Computed values

Formula & Space group & Functional & Result \\
\hline
orthorhombic Ba$_2$Ir$_3$ & Cmce, No. 64 & DFT-r2SCAN & Im ε$_{inter}$ at ħω = 0.5 eV 43; Im ε$_{inter}$ at ħω = 0.75 eV 34; Im ε$_{inter}$ at ħω = 1 eV 22; Im ε$_{inter}$ at ħω = 1.25 eV 25; Im ε$_{inter}$ at ħω = 1.5 eV 23; Im ε$_{inter}$ at ħω = 2 eV 15 \\
rhombohedral Ti$_2$AlC & R3m, No. 160 & DFT-r2SCAN & Im ε$_{inter}$ at ħω = 0.5 eV 52; Im ε$_{inter}$ at ħω = 0.75 eV 35; Im ε$_{inter}$ at ħω = 1 eV 27; Im ε$_{inter}$ at ħω = 1.25 eV 20; Im ε$_{inter}$ at ħω = 1.5 eV 18; Im ε$_{inter}$ at ħω = 2 eV 16 \\
Mg2In3Sn3 & Pmmm & DFT-r2SCAN & Im ε$_{inter}$ at ħω = 0.5 eV 132; Im ε$_{inter}$ at ħω = 0.75 eV 101; Im ε$_{inter}$ at ħω = 1 eV 71; Im ε$_{inter}$ at ħω = 1.25 eV 46; Im ε$_{inter}$ at ħω = 1.5 eV 30; Im ε$_{inter}$ at ħω = 2 eV 21 \\
SrPd2CuGa4 & R-3m & DFT-r2SCAN & Im ε$_{inter}$ at ħω = 3 eV 7.9; Im ε$_{inter}$ at ħω = 5 eV 6.0 \\
tetragonal BaMg$_2$PdZn & P4/mmm, No. 123 & DFT-r2SCAN & Im ε$_{inter}$ at ħω = 3 eV 10; Im ε$_{inter}$ at ħω = 5 eV 3.5 \\
orthorhombic WMo$_2$Cr$_3$ & Cmmm, No. 65 & DFT-r2SCAN & Im ε$_{inter}$ at ħω = 0.5 eV 21; Im ε$_{inter}$ at ħω = 0.75 eV 26; Im ε$_{inter}$ at ħω = 1 eV 27; Im ε$_{inter}$ at ħω = 1.25 eV 52; Im ε$_{inter}$ at ħω = 1.5 eV 42; Im ε$_{inter}$ at ħω = 2 eV 35 \\
tetragonal Pa-Pd-Tl compound PaPd₆Tl & P4/mmm & DFT-r2SCAN & Im ε$_{inter}$ at ħω = 0.5 eV 19; Im ε$_{inter}$ at ħω = 0.75 eV 32; Im ε$_{inter}$ at ħω = 1 eV 27; Im ε$_{inter}$ at ħω = 1.25 eV 27; Im ε$_{inter}$ at ħω = 1.5 eV 32; Im ε$_{inter}$ at ħω = 2 eV 30 \\
La2Rh & Cmcm & DFT-r2SCAN & Im ε$_{inter}$ at ħω = 0.5 eV 93; Im ε$_{inter}$ at ħω = 0.75 eV 60; Im ε$_{inter}$ at ħω = 1 eV 38; Im ε$_{inter}$ at ħω = 1.25 eV 27; Im ε$_{inter}$ at ħω = 1.5 eV 22; Im ε$_{inter}$ at ħω = 2 eV 15 \\